Simulation summary

1. Cs3NaCr2Br9 [P-3m1]: r2SCAN+U+rVV10 shifted to the HSE06 gap computed E$_{onset}$ − E$_{g}$ 0.02 eV, direct absorption edge (α = 10 μm⁻¹) 0.56 eV, direct absorption coefficient at 589 nm 5.4 per μm, ideal solar cell efficiency for a 0.5 μm thick absorber with direct absorption only 9.4 %
2. Ga$_{2}$PoSe$_{2}$ [#109]: r2SCAN shifted to the HSE06 gap + spin-orbit coupling computed E$_{onset}$ − E$_{g}$ 0.15 eV, direct absorption edge (α = 10 μm⁻¹) 2.41 eV, direct absorption coefficient at 589 nm 3.0 per μm, ideal solar cell efficiency for a 0.5 μm thick absorber with direct absorption only 24.0 %
3. FeP$_{2}$O$_{7}$ [#2]: r2SCAN+U shifted to the HSE06 gap computed E$_{onset}$ − E$_{g}$ 0.03 eV, direct absorption edge (α = 10 μm⁻¹) 2.24 eV, direct absorption coefficient at 589 nm 2.7 per μm, ideal solar cell efficiency for a 0.5 μm thick absorber with direct absorption only 21.9 %
4. La$_{4}$NiO$_{8}$ [#65]: r2SCAN+U shifted to the HSE06 gap computed E$_{onset}$ − E$_{g}$ 0.17 eV, direct absorption edge (α = 10 μm⁻¹) 2.76 eV, direct absorption coefficient at 589 nm 0.00 per μm, ideal solar cell efficiency for a 0.5 μm thick absorber with direct absorption only 14.8 %
5. Tl2PbHgCl4 [C2/m]: r2SCAN shifted to the HSE06 gap + spin-orbit coupling computed E$_{onset}$ − E$_{g}$ 0.76 eV, direct absorption edge (α = 10 μm⁻¹) 3.22 eV, direct absorption coefficient at 589 nm 0.00 per μm, ideal solar cell efficiency for a 0.5 μm thick absorber with direct absorption only 4.9 %
6. C$_{28}$H$_{22}$CuN$_{4}$O$_{6}$ [#2]: r2SCAN+rVV10 shifted to the HSE06 gap computed E$_{onset}$ − E$_{g}$ 0.28 eV, direct absorption edge (α = 10 μm⁻¹) 2.93 eV, direct absorption coefficient at 589 nm 0.00 per μm, ideal solar cell efficiency for a 0.5 μm thick absorber with direct absorption only 6.8 %
7. YIr$_{2}$O$_{6}$ [#162]: r2SCAN shifted to the HSE06 gap computed E$_{onset}$ − E$_{g}$ 0.08 eV, direct absorption edge (α = 10 μm⁻¹) 1.00 eV, ideal solar cell efficiency for a 0.5 μm thick absorber with direct absorption only 23.1 %
8. BiOAt [#129]: r2SCAN shifted to the HSE06 gap + spin-orbit coupling computed E$_{onset}$ − E$_{g}$ 0.08 eV, direct absorption edge (α = 10 μm⁻¹) 1.68 eV, direct absorption coefficient at 589 nm 18 per μm, ideal solar cell efficiency for a 0.5 μm thick absorber with direct absorption only 23.4 %